Computed values

## ZrMn5P3 (P2_1/m)
r2SCAN results
energy above hull: 0.0 meV/atom
cohesive energy: 4.32 eV/atom
states at Fermi level: 0.45 per eV per atom
unenhanced Sommerfeld coefficient: 9.54 mJ/(mol K²)
density: 6.43 g/cm³

## Cu2PdAlSe4 (I-42m)
r2SCAN results
energy above hull: 109 meV/atom
cohesive energy: 3.62 eV/atom
states at Fermi level: 0.57 per eV per atom
unenhanced Sommerfeld coefficient: 10.72 mJ/(mol K²)
density: 5.55 g/cm³

## Sn3Se3S (Cmcm)
r2SCAN+rVV10 results
energy above hull: 109 meV/atom
cohesive energy: 3.45 eV/atom
states at Fermi level: 0.43 per eV per atom
unenhanced Sommerfeld coefficient: 7.07 mJ/(mol K²)
density: 5.59 g/cm³
formation energy with spin-orbit coupling: -0.363 eV/atom

## Sr2AuAl (R3m)
r2SCAN+rVV10 results
energy above hull: 44 meV/atom
cohesive energy: 3.35 eV/atom
states at Fermi level: 0.68 per eV per atom
unenhanced Sommerfeld coefficient: 6.36 mJ/(mol K²)
density: 4.72 g/cm³
formation energy with spin-orbit coupling: -0.506 eV/atom